[r2SCAN] WNiO4 (P2/c, #13): unit cell volume = 127.3 Å³, number of atoms in the cell = 12
[r2SCAN] Cu4BaN2 (P-1, #2): cell volume = 617.8 Å³, number of formula units Z = 6
[PBEsol] AuIr2Ta (Immm, #71): volume of the conventional unit cell (Z = 2) = 123.0 Å³, volume per atom = 15.38 Å³
[r2SCAN] Ge: cell volume V = 183.0 Å³, number of atoms in the cell = 8, volume per atom = 22.88 Å³
[r2SCAN] ordered PbS0.25Se0.5Te0.25 (C2/m, #12): unit cell volume (16 atoms) = 479.9 Å³
[r2SCAN] Au5Cr (Cmmm, #65): volume of the unit cell = 206.3 Å³, number of atoms in the cell = 12
[r2SCAN] InNi2Er2 (Cmmm, #65): unit cell volume = 195.7 Å³, number of formula units Z = 2
[PET-OMat-S (machine-learned potential)] Ca2AsVO6 (I4/m, #87): unit cell volume (20 atoms) = 223.9 Å³, volume per atom = 11.20 Å³
[r2SCAN] MoZr3 (P4/mmm, #123): volume of the conventional unit cell (4 atoms) = 83.76 Å³
[PET-MAD-S 1.6 (machine-learned potential)] Sn2GeSi21 (Cmm2, #35): unit cell volume = 1082 Å³, number of formula units Z = 2
[PBE] Co6Sr3Ge4P2 (Immm, #71): volume of the unit cell (Z = 2) = 519.0 Å³
[r2SCAN+D4] Ga2Te3 (Cc, #9): unit cell volume (Z = 4) = 627.2 Å³
[PBEsol] TlSe-type TlInTe2: cell volume V (Z = 4) = 471.9 Å³
[HSE06] Bi2Te2Se (P2_1/m, #11): cell volume V = 336.8 Å³, number of atoms in the cell = 10, volume per atom = 33.68 Å³
[HSE06+D3(BJ)] PoBiBr (P3m1): unit cell volume (Z = 1) = 100.6 Å³, volume per atom = 33.53 Å³
[HISS] Ni3Sb (Pm-3m): unit cell volume = 48.95 Å³, number of formula units Z = 1